Compound  Symmetry  Case  Theory  Remark  Result
Co4 Mn3 Pt1  P4̄m2  -  SevenNet-0 (machine-learned potential)  -  shear modulus (Hill average) 39.50 GPa; Young's modulus (Hill average) 107.1 GPa; elastic constant C11 147.2 GPa; elastic constant C12 120.1 GPa; elastic constant C13 108.0 GPa; elastic constant C33 143.4 GPa
Mg1 O5 V2  Cmcm  -  r2SCAN+rVV10  -  bulk modulus 114 GPa
melilite-type Gd₂Be₂GeO₇  -  at 300 kelvin  r²SCAN  -  cubic forces at classical thermal displacements percent of harmonic 15; four phonon percent of heat carrying phonons scattering 6; tunnelling percent of conductivity 7
ThPuBr6  R-3  -  r2SCAN+rVV10  -  hole mass (in the ab plane) 34 m_e; hole mass (along c) 17 m_e
N3 Y2 Zr1  P3̄m1  -  the RPA on formation and cohesion (on r2SCAN's orbitals)  -  cohesive energy by the RPA 6.70 eV per atom
a-SiO₂/a-HfO₂ (oxide layer: 50% Ac + 50% Sn)  -  -  r²SCAN  a learned potential made the glass  threshold shift -0.503 V; added thickness 3.06 Å; energy per cation from its crystalline oxide -0.007 eV
As1 Br5 Cl6  P1̄  -  r2SCAN+rVV10  -  distance to the next valence band 0.16 eV
Cr1 O6 Rh2  P4₂/mnm  -  r²SCAN  -  states at the Fermi level 0.24 per eV per atom